Within r²SCAN, Ba2TcSe4 (No. 139) is found to have a volume of the unit cell (Z = 2) of 393.9 Å³ and a volume per atom of 28.13 Å³. BiScS2 (No. 13) was studied in r2SCAN+rVV10, where its cell volume V equals 195.3 Å³ and its number of formula units Z equals 2. CuScTe2 (No. 122) was studied in r²SCAN, where its cell volume V (16 atoms) equals 486.9 Å³. Within r²SCAN, Pb2SiSe4 (No. 14) is found to have a unit cell volume (Z = 4) of 836.6 Å³ and a volume per atom of 29.88 Å³. Ra2MgMoO6 (No. 225) was studied in r2SCAN+rVV10, where its unit cell volume equals 550.0 Å³ and its number of atoms in the cell equals 40. BaCu6P2 (No. 123) was studied in r2SCAN+rVV10, where its unit cell volume (9 atoms) equals 141.8 Å³. Hf2TiC3 (No. 164) was studied in vdW-DF-cx, where its unit-cell volume (Z = 1) equals 69.42 Å³ and its volume per atom equals 11.57 Å³. NaMg2F5 (Cmcm) was studied in r²SCAN, where its unit cell volume equals 407.7 Å³ and its number of atoms in the cell equals 32. Cu6Sn2BiSb (No. 187) was studied in OFR2, where its volume of the unit cell (10 atoms) equals 179.4 Å³. Hg2SiO4 (No. 70) was studied in r²SCAN, where its cell volume (56 atoms) equals 799.7 Å³ and its volume per atom equals 14.28 Å³. BaPbO3 (No. 148) was studied in r2SCAN+rVV10, where its conventional cell volume (hexagonal axes, 30 atoms) equals 517.0 Å³ and its volume per atom equals 17.23 Å³. Within r²SCAN, Ru2Ir3B3 (No. 187) is found to have a unit cell volume of 90.24 Å³ and a number of atoms in the cell of 8. TaMo5 (No. 10) was studied in HSE03, where its volume of the unit cell equals 94.77 Å³ and its number of atoms in the cell equals 6. YPt2Ge (No. 62) was studied in r²SCAN, where its cell volume V equals 291.6 Å³, its number of formula units Z equals 4 and its volume per atom equals 18.22 Å³. LiBa3SrB3N6 (No. 166) was studied in PBEsol, where its unit cell volume (hexagonal axes) equals 676.8 Å³ and its number of atoms in the cell equals 42. Bi2O3 (No. 56) was studied in HSE06, where its cell volume V equals 384.0 Å³ and its number of formula units Z equals 4.